Task: estimate the anisotropic Eliashberg theory in r2SCAN result for Nb2CH (R-3m) (spin-orbit: if heavy).
Answer: superconducting temperature by anisotropic Eliashberg theory in r2SCAN, with any correction for spin-orbit coupling 2.8 K

Task: estimate the anisotropic Eliashberg theory in r2SCAN result for Y4ZnS2 (Cmcm).
Answer: superconducting temperature by anisotropic Eliashberg theory in r2SCAN, with any correction for spin-orbit coupling 1.4 K